| crystal | symmetry | functional | remark | result |
|---|---|---|---|---|
| ZrGe<sub>2</sub>O<sub>6</sub> | Pbcn, No. 60 | r²SCAN+rVV10 | - | cell volume V 355.0 Å³; number of atoms in the cell 36 |
| AlIr<sub>2</sub>La<sub>2</sub> | C2/c, No. 15 | r2SCAN meta-GGA | - | cell volume V (Z = 4) 447.4 Å³ |
| KHg2F5 | Immm | PET-MAD-S 1.6 (machine-learned potential) | - | cell volume V 248.1 Å³; number of atoms in the cell 16; volume per atom 15.50 Å³ |
| OsDyB<sub>2</sub> | Pnma, No. 62 | GGA-PBE | - | cell volume V 200.2 Å³; number of atoms in the cell 16 |
| HfPt2 | I4/mmm | TM | - | cell volume V 100.9 Å³; number of atoms in the cell 6 |
| Al<sub>2</sub>Mo<sub>3</sub>Nb<sub>3</sub> | Pmm2, No. 25 | GGA-PBE | - | cell volume V (Z = 1) 132.0 Å³; volume per atom 16.50 Å³ |
| Sn<sub>2</sub>Ti<sub>9</sub>B<sub>2</sub>S<sub>6</sub> | P-6m2, No. 187 | GGA-PBE | - | cell volume V 282.3 Å³; number of atoms in the cell 19; volume per atom 14.86 Å³ |
| Sn2Cd2Se3Te | P4/mmm | r2SCAN meta-GGA | - | cell volume V (8 atoms) 210.8 Å³ |
| Mn<sub>4</sub>MgGeAs<sub>2</sub> | Aem2, No. 39 | r2SCAN meta-GGA | - | cell volume V 652.5 Å³; number of formula units Z 4 |
| ReSTe | F-43m, No. 216 | DFT-LDA | - | cell volume V (Z = 16) 991.4 Å³ |
| CuClI | P2<sub>1</sub>/m, No. 11 | rev-vdW-DF2 | - | cell volume V 144.9 Å³; number of atoms in the cell 6 |
| IrMnO<sub>4</sub> | Cmmm, No. 65 | r²SCAN+U | - | cell volume V (12 atoms) 122.8 Å³; volume per atom 10.23 Å³ |
| TlMgF<sub>3</sub> fluoroperovskite | - | GGA-PBEsol | - | cell volume V (Z = 1) 67.75 Å³ |
| Mn<sub>2</sub>MgP<sub>2</sub> | P2<sub>1</sub>/m, No. 11 | r²SCAN+rVV10 | - | cell volume V (10 atoms) 178.8 Å³ |
| W<sub>2</sub>Na<sub>2</sub>O<sub>7</sub> | Cmce, No. 64 | HSE06 hybrid DFT | - | cell volume V (88 atoms) 1288 Å³; volume per atom 14.64 Å³ |
| YLaSb | P4/nmm, No. 129 | r²SCAN+D3(BJ)+SOC | - | cell volume V (6 atoms) 185.4 Å³ |
| CaMgTl2Br5Cl | P1 | GGA-PBEsol | - | cell volume V (10 atoms) 301.3 Å³ |
| Zr2InN | Cmcm | r2SCAN meta-GGA | - | cell volume V 275.7 Å³; number of atoms in the cell 16 |
| YCd<sub>4</sub>O<sub>10</sub>B<sub>3</sub> | Cm, No. 8 | r2SCAN meta-GGA | - | cell volume V 428.4 Å³; number of atoms in the cell 36 |
| Ga<sub>2</sub>IrRu | P4/mmm, No. 123 | DFT-LDA | - | cell volume V 53.01 Å³; number of formula units Z 1 |
| CoZrH<sub>3</sub> | Cmcm, No. 63 | PET-OMat-S (machine-learned potential) | - | cell volume V 158.3 Å³; number of atoms in the cell 20 |
| GaCdBaCsTe<sub>4</sub> | C2/c, No. 15 | HSE06 hybrid DFT | - | cell volume V (Z = 8) 2509 Å³ |
| Sn<sub>2</sub>Li | P4/mmm, No. 123 | r2SCAN meta-GGA | - | cell volume V 69.66 Å³; number of formula units Z 1 |
| ZrSe<sub>3</sub> | P2<sub>1</sub>/m, No. 11 | BLYP | it relaxed far from the starting structure | cell volume V (8 atoms) 347.4 Å³ |
| half-Heusler BiPdLa | - | GGA-PBE | - | cell volume V 336.6 Å³; number of formula units Z 4 |
| TiNbSi<sub>2</sub> | Amm2, No. 38 | SG4 | - | cell volume V (Z = 2) 118.2 Å³ |
| FeSr<sub>2</sub>BaO<sub>5</sub> | Immm, No. 71 | r2SCAN meta-GGA | - | cell volume V 266.6 Å³; number of formula units Z 2 |
| SnCuSc | P6<sub>3</sub>mc, No. 186 | r2SCAN meta-GGA | - | cell volume V (Z = 2) 114.4 Å³ |
| Ag<sub>2</sub>K<sub>3</sub>Cl<sub>7</sub> | I4/mmm, No. 139 | r²SCAN+rVV10 | - | cell volume V (24 atoms) 637.0 Å³ |
| In<sub>2</sub>Bi<sub>2</sub>S<sub>5</sub>O | P1, No. 1 | GGA-PBEsol | - | cell volume V (10 atoms) 229.0 Å³ |
| Ni<sub>2</sub>Pd<sub>2</sub>AsP | P4mm, No. 99 | HSEsol | - | cell volume V 77.21 Å³; number of formula units Z 1 |
| CuAuPS<sub>4</sub> | I-4, No. 82 | WC | - | cell volume V (14 atoms) 285.2 Å³ |